Simulation summary

| compound | symmetry | theory | result |
|---|---|---|---|
| EuBrCl2 | Pm | r2SCAN+rVV10 | mean energy of the filled chlorine 3p states measured from the Fermi level -1.93 eV |
| monoclinic La8Sb3As3 | No. 5 | r2SCAN+rVV10 | mean energy of the filled antimony 5p states measured from the Fermi level -2.55 eV; As 4s electron count per atom (filled states) 1.5; mean energy of the filled arsenic 4s states measured from the Fermi level -10.58 eV; As 4p electron count per atom (filled states) 3.7; mean energy of the filled arsenic 4p states measured from the Fermi level -2.69 eV |
| tetragonal ScY4Te5 | No. 139 | r2SCAN+rVV10 | mean energy of the filled tellurium 5p states measured from the Fermi level -4.43 eV |
| YbNi2B2C | I4/mmm | r2SCAN | mean energy of the filled boron 2p states measured from the Fermi level -4.77 eV; C 2p electron count per atom (filled states) 3.3; mean energy of the filled carbon 2p states measured from the Fermi level -4.71 eV |
| orthorhombic Y7C2Bi3 | No. 65 | r2SCAN+rVV10 | mean energy of the filled bismuth 6p states measured from the Fermi level -3.26 eV |
| orthorhombic PdSiTe4 | No. 36 | r2SCAN+rVV10 | mean energy of the filled tellurium 5p states measured from the Fermi level -3.69 eV |
| monoclinic Mn2Ce2C3 | No. 12 | r2SCAN | mean energy of the filled carbon 2p states measured from the Fermi level -3.53 eV |
| tetragonal InZnSb2 | No. 122 | r2SCAN+rVV10 | mean energy of the filled antimony 5s states measured from the Fermi level -8.84 eV; Sb 5p electron count per atom (filled states) 3.8; mean energy of the filled antimony 5p states measured from the Fermi level -2.01 eV |
| monoclinic Ti3InTe6 | No. 11 | r2SCAN+rVV10 | mean energy of the filled tellurium 5s states measured from the Fermi level -11.41 eV; Te 5p electron count per atom (filled states) 4.4; mean energy of the filled tellurium 5p states measured from the Fermi level -3.03 eV |